We ran G0W0+BSE on Al$_4$GaN$_5$ [I$\bar{4}$] (+3% [110] uniaxial strain) and found that its index of refraction at 589 nm (excitons included) is 2.263.
When the CsCl-type WTa(111) surface (outermost layer a half-occupied layer of W, subsurface Ta) is calculated with r2SCAN, the outward displacement of the outermost W atoms relative to the slab centre is -0.37 angstrom.
When the point defect P$_{\mathrm{N}}$ in gamma-Ge$_3$N$_4$ (in equilibrium with the competing phases the host would decompose into) is calculated with r2SCAN with HSE06 band edges (remark: further charges may be stable), the E$_f$(q = -2, E$_F$ = E$_{VBM}$) is 11.85 eV.
When Ni$_2$TaZr [Amm2] is calculated with r2SCAN, the Ni–Ni nearest-neighbor distance is 2.53 angstrom, the nearest-neighbour Ta–Ni distance is 2.60 angstrom and the nearest-neighbour Zr–Ni distance is 2.63 angstrom.
When Ca2Gd2O5 [Cmcm] is calculated with r2SCAN, the mean atomic volume is 14.4 A^3/atom.
When ZnBeS2 [R3m] is calculated with r2SCAN, the bulk modulus is 86 GPa.
When In$_3$BF$_6$ [Cmcm] is calculated with r2SCAN+rVV10, the exfoliation energy (E$_{exf}$) is 11.4 meV Å⁻², the E$_{exf}$ is 27 meV per atom, the interlayer binding energy for an energetically more favourable stacking is 12.5 meV Å⁻² and the ionisation energy of the monolayer is 5.74 eV.
When Mo$_2$O$_3$ [R$\bar{3}$c] (uniaxial [11$\bar{2}$0] strain of +1.5%, laterally clamped) is calculated with r2SCAN, the frequency of the lowest Γ-point optical mode (negative values denote imaginary frequencies) is 232.7 cm-1.
When AlGe$_{14}$Si [R3m] is calculated with r2SCAN, the net magnetization is 0.00 Bohr magnetons per atom.
We ran r2SCAN on MnCu$_2$S$_3$ [Fdd2] and found that its average Bader charge of Cu is 0.64 e, its average Bader charge of Mn is 1.24 e and its average Bader charge of S is -0.84 e.
When Pd$_{12}$Cu$_4$S$_7$ [I$\bar{4}$3m] is calculated with r2SCAN, the bulk modulus is 137 GPa.
When V3FePt12 [P4/mmm] is calculated with r2SCAN, the net magnetization is 0.45 T and the spin polarization at E$_F$ is 42 %.
When Sn$_2$AlPt$_7$ [I4/mmm] is calculated with r2SCAN, the average Bader charge of Pt is -0.63 e, the average Bader charge of Al is 2.20 e and the average Bader charge of Sn is 1.10 e.
When ScNi2Al5 [I4/mmm] is calculated with r2SCAN, the CIELAB lightness is 76, the color coordinate a* is 3, the CIELAB b* is -1 and the C* (CIELAB color) is 4.
When BiSbSe2Te [R-3m] is calculated with HSE06+D3, the mean atomic volume is 29.8 A^3/atom.
We ran r2SCAN+rVV10 with HSE06 band edges on As on S's site in HfS3 [Cmcm] (site 8g at 0.2 0.91 0.25) and found that its ZPL for capture of a valence-band hole (initial charge state -1) is 1.20 eV, its reorganization energy for hole capture by the q = -1 defect is 0.25 eV, its ⟨ħω⟩ (h⁺ capture, initial q = -1) is 28 meV, its HR factor S, lower limit (h⁺ capture, charge state -1) is 8.9, its classical energy barrier for hole capture by multiphonon emission at charge -1 is 0.92 eV and its PL peak position for radiative hole capture by the -1 charge state is 0.95 eV.
We ran MACE-MPA-0 (machine-learned potential) on Cu$_2$AgPSe$_4$ [P$\bar{4}$2m] (at the lattice parameters of AgCu$_2$VSe$_4$) and found that its elastic stiffness constant C$_{11}$ is 26.53 GPa, its elastic stiffness constant C$_{12}$ is 14.98 GPa, its elastic stiffness constant C$_{13}$ is 14.96 GPa, its elastic stiffness constant C$_{33}$ is 38.37 GPa and its elastic stiffness constant C$_{44}$ is -3.38 GPa.
When Ti(0001) with a hexagonal Si$_3$N$_4$(10$\bar{1}$0) overlayer, which rearranged is calculated with r2SCAN+rVV10 (remark: this method missed its lab check), the cross-plane DC dielectric constant of the film is 7.80.
When Co$_2$SrBr$_6$ [C2/c] is calculated with r2SCAN+U+rVV10, the mean atomic volume is 30.4 A^3/atom.
When V$_8$N(100) with a Sr(0001) overlayer is calculated with r2SCAN+rVV10, the interface separation energy is 2.04 J/m^2, the d$_{min}$ (film–substrate) is 2.98 angstrom and the ΔΦ (film relative to the substrate) is -2.06 eV.
When Ge5Si3 [Amm2] is calculated with r2SCAN, the unit-cell parameter a is 3.950 angstrom, the b-axis lattice constant is 7.886 angstrom and the c-axis lattice parameter is 11.14 angstrom.
When Ru2GeSb [Pmc21] is calculated with HSE06 (remark: doubtful: it includes the strain energy of another functional's geometry), the ΔE$_f$ is -0.33 eV atom⁻¹.
We ran r2SCAN on IrFe$_2$Mn [P4/mmm] and found that its bare Drude plasma energy is 3.91 eV, its minimum Drude plasma frequency over polarization directions is 3.66 eV, its lowest plasmon frequency is 22.75 eV, its total solar absorptance of an opaque surface is 37 %, its fraction of daylight transmitted by a 10-nm-thick film is 9 % and its energy width ΔE of the hyperbolic window is 0.00 eV.
When chalcopyrite ZnSiP$_2$ [I$\bar{4}$2d] is calculated with HSE06 with spin-orbit coupling where it matters, at 300 K, the density of states effective mass of holes calculated with the HSE06 hybrid functional is 0.50 m_0.